{"compound": "tetragonal Y₂FeZn", "space_group": "P4/mmm", "method": "r2SCAN meta-GGA", "resistivity times mean free path along worst axis [×10⁻¹⁶ Ω m²]": 15.0, "spin polarisation of current [%]": 42}
{"compound": "monoclinic La₃Ag₇Si₄", "space_group": "C2/m", "method": "r2SCAN meta-GGA", "resistivity times mean free path along worst axis [×10⁻¹⁶ Ω m²]": 53.9}
{"compound": "orthorhombic LaCuZn₂", "space_group": "Cmcm", "method": "r2SCAN meta-GGA", "resistivity times mean free path along worst axis [×10⁻¹⁶ Ω m²]": 22.3}
{"compound": "orthorhombic CaMg₇Cu₅", "space_group": "Imm2", "method": "r2SCAN meta-GGA", "resistivity times mean free path along worst axis [×10⁻¹⁶ Ω m²]": 13.9}
{"compound": "orthorhombic PdCu₁₄Ge", "space_group": "Amm2", "method": "r2SCAN meta-GGA", "resistivity times mean free path along worst axis [×10⁻¹⁶ Ω m²]": 11.5}
{"compound": "tetragonal Fe₃Rh₂", "space_group": "P4/mmm", "method": "r2SCAN meta-GGA", "resistivity times mean free path along worst axis [×10⁻¹⁶ Ω m²]": 21.2, "spin polarisation of current [%]": 78}
{"compound": "tetragonal YAu₂Ga₂", "space_group": "I4/mmm", "method": "r2SCAN meta-GGA", "resistivity times mean free path along worst axis [×10⁻¹⁶ Ω m²]": 13.0}
{"compound": "trigonal Fe₅Si", "space_group": "P3̄m1", "method": "r2SCAN meta-GGA", "resistivity times mean free path along worst axis [×10⁻¹⁶ Ω m²]": 14.5, "spin polarisation of current [%]": 71}
{"compound": "NiRh2Se2", "space_group": "Ibam", "method": "r2SCAN meta-GGA", "resistivity times mean free path along worst axis [×10⁻¹⁶ Ω m²]": 39.5}
{"compound": "rhombohedral Y₂MnIr₃", "space_group": "R3̄m", "method": "r2SCAN meta-GGA", "resistivity times mean free path along worst axis [×10⁻¹⁶ Ω m²]": 17.7, "spin polarisation of current [%]": 16}
{"compound": "monoclinic Ag₂Zn₂Ga₇", "space_group": "C2/c", "method": "r2SCAN meta-GGA", "resistivity times mean free path along worst axis [×10⁻¹⁶ Ω m²]": 20.8}
{"compound": "SrZn6Ga4", "space_group": "P-6m2", "method": "r2SCAN meta-GGA", "resistivity times mean free path along worst axis [×10⁻¹⁶ Ω m²]": 19.6}
{"compound": "SrAuAl4", "space_group": "Cmcm", "method": "r2SCAN meta-GGA", "resistivity times mean free path along worst axis [×10⁻¹⁶ Ω m²]": 32.6}
{"compound": "tetragonal ZrNb₂Al₄", "space_group": "I4/mmm", "method": "r2SCAN meta-GGA", "resistivity times mean free path along worst axis [×10⁻¹⁶ Ω m²]": 54.5}
{"compound": "tetragonal La₂Cu₄GaAl₃", "space_group": "P4̄m2", "method": "r2SCAN meta-GGA", "resistivity times mean free path along worst axis [×10⁻¹⁶ Ω m²]": 15.9}
{"compound": "orthorhombic YCoZn₂", "space_group": "Cmcm", "method": "r2SCAN meta-GGA", "resistivity times mean free path along worst axis [×10⁻¹⁶ Ω m²]": 33.0}
{"compound": "TiNbMn4", "space_group": "R3m", "method": "r2SCAN meta-GGA", "resistivity times mean free path along worst axis [×10⁻¹⁶ Ω m²]": 16.2, "spin polarisation of current [%]": -6}
{"compound": "triclinic Mg₄Au₂Ga₃", "space_group": "P1̄", "method": "r2SCAN meta-GGA", "resistivity times mean free path along worst axis [×10⁻¹⁶ Ω m²]": 18.8}
{"compound": "hexagonal BaMo₃Te₃", "space_group": "P6₃/m", "method": "r²SCAN+rVV10", "resistivity times mean free path along worst axis [×10⁻¹⁶ Ω m²]": 117}
{"compound": "tetragonal YNi₄Ge₂", "space_group": "P4₂/mnm", "method": "r2SCAN meta-GGA", "resistivity times mean free path along worst axis [×10⁻¹⁶ Ω m²]": 15.6}
{"compound": "monoclinic ZnIn₆Ga₃", "space_group": "P2₁/c", "method": "r2SCAN meta-GGA", "resistivity times mean free path along worst axis [×10⁻¹⁶ Ω m²]": 17.1}
{"compound": "tetragonal La₂Pt₄Ga₃As", "space_group": "P4̄m2", "method": "r2SCAN meta-GGA", "resistivity times mean free path along worst axis [×10⁻¹⁶ Ω m²]": 78.9}
{"compound": "rhombohedral Sr₂P", "space_group": "R3̄m", "method": "r²SCAN+rVV10", "resistivity times mean free path along worst axis [×10⁻¹⁶ Ω m²]": 127, "spin polarisation of current [%]": 11}
{"compound": "TaFeGe", "space_group": "Pnma", "method": "r2SCAN meta-GGA", "resistivity times mean free path along worst axis [×10⁻¹⁶ Ω m²]": 29.7}